formula	space group	functional	remark	result
orthorhombic Sr2AlOsO6	Cmmm	DFT (r2SCAN)	-	unit cell volume 462.4 Å³; number of formula units Z 4
tetragonal FeRu3Pt4	I4/mmm	DFT (r2SCAN)	not the ground state; doubtful	unit cell volume 229.8 Å³; number of atoms in the cell 16; volume per atom 14.36 Å³
cubic Zn4S3O	P-43m	DFT-PBE	-	unit cell volume 144.0 Å³; number of formula units Z 1
tetragonal ZrGeO4	I4_1/a	r2SCAN+rVV10	-	unit cell volume 250.3 Å³; number of atoms in the cell 24
monoclinic CrNb4C2S4	P2/m	DFT (r2SCAN)	-	unit cell volume (11 atoms) 165.4 Å³
tetragonal Al6P5As	P-4m2	GFN1-xTB (tight binding)	-	unit cell volume 257.6 Å³; number of formula units Z 1
Ag2InAlSe4	I-4	hybrid DFT (HSE06)	-	unit cell volume 423.8 Å³; number of atoms in the cell 16
Mn3PtN antiperovskite	-	DFT (r2SCAN)	-	unit cell volume (Z = 1) 63.55 Å³
trigonal CsRbCrO4	P3m1	DFT (r2SCAN)	-	unit cell volume 288.7 Å³; number of formula units Z 2
Cu2HgBrCl2I	P1	GFN1-xTB (tight binding)	-	unit cell volume (7 atoms) 198.1 Å³; volume per atom 28.30 Å³
Rb2Sn2Cl3I3	Pmmm	DFT-PBEsol	-	unit cell volume 398.9 Å³; number of formula units Z 1; volume per atom 39.89 Å³
LiV4O8	Pm	r2SCAN+U	-	unit cell volume (13 atoms) 134.5 Å³; volume per atom 10.35 Å³